Calculated properties

Q: What does HSE06 give for the (0 0 1) CaP₄ surface (P2₁/c) (terminated by a half-occupied layer of P, with Ca beneath, from the bulk band edges)?
A: The conduction band minimum below the vacuum level is 2.85 eV.

Q: What does HSE06 give for the (1 0 0) LaCu₇O₁₂ surface (Im3̄) (terminated by 2 O, with 2 O and 4 Cu beneath, from the bulk band edges)?
A: The conduction band minimum below the vacuum level is 5.53 eV.

Task: estimate the r²SCAN result for the (0 0 1) Al₂Ge₂O₇ surface (P2₁/c) (terminated by a half-occupied layer of O, with O beneath, from the bulk band edges).
Answer: conduction band minimum below the vacuum level 4.67 eV

Task: estimate the r²SCAN result for the (011̄2) NaSr₃TaO₆ surface (R3̄c) (terminated by a half-occupied layer of NaSr, with O beneath, from the bulk band edges).
Answer: conduction band minimum below the vacuum level -1.18 eV

Task: estimate the HSE06 result for the (11-20) surface of CaAl9ZrO15(BO3) (P63/m) (ending in half a plane of Ca2Zr2B2 over O, from the bulk band edges).
Answer: conduction band minimum below the vacuum level 0.65 eV

Q: What does HSE06 give for a (0 0 1) slab of BaMn₂As₂ (barium manganese arsenide) (I4/mmm) (terminated by a half-occupied layer of Ba, with As beneath, from the bulk band edges) (remark: The ionisation energy lies outside the usual range, so it may be wrong)?
A: The conduction band minimum below the vacuum level is 0.64 eV.

Q: What does HSE06 give for the (1 1 1̄) Na₂Mn(SO₄)₂ surface (C2/c) (Na-terminated, with O, O and SO₂ beneath, from the bulk band edges)?
A: The conduction band minimum below the vacuum level is 0.51 eV.

Task: estimate the HSE06 result for the (0 1 1) CuGaTeSe surface (I2₁2₁2₁) (Se-terminated, with Ga beneath, from the bulk band edges).
Answer: conduction band minimum below the vacuum level 4.23 eV

Task: estimate the r²SCAN result for the (0 0 1) Na₄SnSe₄ surface (P4̄2₁c) (10.9 Å film).
Answer: conduction band minimum below the vacuum level 3.76 eV

Q: What does r²SCAN give for the (10-1) surface of NbMn2P12 (C2/c) (ending in P over 3 P, from the bulk band edges)?
A: The conduction band minimum below the vacuum level is 5.07 eV.

Q: What does HSE06 give for a (0 0 1) slab of Y₂O₂(SO₄) (yttrium oxysulfate) (C2/c) (Y-terminated, with O beneath, from the bulk band edges)?
A: The conduction band minimum below the vacuum level is -0.51 eV.

Q: What does r²SCAN+U give for a (0 0 1) slab of SnVO(PO₄) (P1̄) (SnO-terminated, with O beneath, from the bulk band edges)?
A: The conduction band minimum below the vacuum level is 3.74 eV.

Task: estimate the r²SCAN result for the (1 1 0) Bi₂GeO₅ surface (Cmc2₁) (Bi-terminated, with O and O beneath, from the bulk band edges).
Answer: conduction band minimum below the vacuum level 2.18 eV

Task: estimate the LDA result for the (100) surface of SnGe5 (Cmc21) (12.3 Å film, hydrogen-capped).
Answer: conduction band minimum below the vacuum level 3.72 eV

Q: What does r²SCAN give for the (10-11) surface of AuAlS2 (P63/mmc) (ending in half a plane of Al over S, from the bulk band edges)?
A: The conduction band minimum below the vacuum level is 4.03 eV.

Q: What does r²SCAN+rVV10 give for the (0 1 0) Ba₃P₄ surface (Fdd2) (BaP-terminated, with BaP₂ beneath, from the bulk band edges)?
A: The conduction band minimum below the vacuum level is 2.41 eV.

Task: estimate the r²SCAN result for the (0 1 0) double perovskite strontium yttrium tantalate surface (O-terminated, with O and SrO beneath, from the bulk band edges).
Answer: conduction band minimum below the vacuum level 1.99 eV

Q: What does HSE06 give for the (314̄2) Sr₃In(BO₃)₃ surface (R3̄) (terminated by SrO (out of Sr₃B₃O₅), with O, O, Sr₂B₃O₄ (out of Sr₃B₃O₅) and 2 O beneath, from the bulk band edges)?
A: The conduction band minimum below the vacuum level is 1.14 eV.

Q: What does HSE06 give for the (011) surface of La3BiO7 (Cmcm) (ending in 2 O over O and 2 O, from the bulk band edges)?
A: The conduction band minimum below the vacuum level is 4.00 eV.

Q: What does r²SCAN give for the (0 1 0) Ba₅SrO₆ surface (C2/m) (Ba₂O₂-terminated, with BaSrO₂ beneath, from the bulk band edges)?
A: The conduction band minimum below the vacuum level is 0.33 eV.

Q: What does vdW-DF3-opt1 give for a sheet of BiSeBr (remark: doubtful)?
A: The conduction band minimum below the vacuum level is 4.88 eV.

Task: estimate the r²SCAN+SOC result for the (112̄0) WMo₂AlN₄ surface (P3m1) (5.9 Å film).
Answer: conduction band minimum below the vacuum level 3.75 eV

Q: What does HSE06 give for a (0 0 1) slab of LaSbO₄ (lanthanum orthoantimonate) (P2₁/c) (O-terminated, with LaO beneath, from the bulk band edges)?
A: The conduction band minimum below the vacuum level is 1.83 eV.

Q: What does HSE06 give for the (001) surface of MnSiO3 (Pbcn) (ending in O over SiO, from the bulk band edges)?
A: The conduction band minimum below the vacuum level is 2.80 eV.